Simulation summary

With LAK, we obtain for LuScV2O8 (space group I-4) (remark: doubtful: it includes the strain energy of another functional's geometry) an energy of mixing ΔE_mix (reference states: ScVO4 and LuVO4, both in space group I41/a) of 5.536 meV/atom.